Calculated properties

V2AgAl (P4/mmm)
functional: DFT (r2SCAN)
unit cell volume: 60.40 Å³
number of atoms in the cell: 4

BeCr2O7 (P4_2/m)
functional: r2SCAN+U
volume of the conventional unit cell: 498.2 Å³
number of atoms in the cell: 20
volume per atom: 24.91 Å³

In4GaP4Bi (Imm2)
functional: optB86b-vdW
cell volume V (Z = 2): 540.3 Å³
volume per atom: 27.02 Å³

C13H16N2S (P-1)
functional: r2SCAN+rVV10
unit-cell volume (Z = 2): 596.5 Å³
volume per atom: 9.320 Å³

LaYCu4 (F-43m)
functional: SevenNet-0 (machine-learned potential)
cell volume V (Z = 4): 433.6 Å³
volume per atom: 18.07 Å³

Ti10CrSb5 (I422)
functional: DFT (r2SCAN)
unit cell volume: 581.4 Å³
number of atoms in the cell: 32

Au3In3Sb (R-3)
functional: DFT (r2SCAN)
cell volume V (hexagonal axes): 1034 Å³
number of atoms in the cell: 42
volume per atom: 24.61 Å³

Pm5Cu6 (Cmmm)
functional: DFT (r2SCAN)
unit cell volume (Z = 2): 486.0 Å³

HfZr5Ga3N3 (Cm)
functional: hybrid DFT (HSE06)
unit cell volume: 382.5 Å³
number of atoms in the cell: 24
volume per atom: 15.94 Å³

Hf3Si3N8 (R3)
functional: DFT (PBEsol)
volume of the conventional unit cell (hexagonal axes, 42 atoms): 481.6 Å³

ScRhNiIn (F-43m)
functional: DFT (PBEsol)
cell volume: 249.0 Å³
number of atoms in the cell: 16

RuTa3O8 (Cmmm)
functional: PET-OMat-S (machine-learned potential)
volume of the conventional unit cell (Z = 2): 282.9 Å³
volume per atom: 11.79 Å³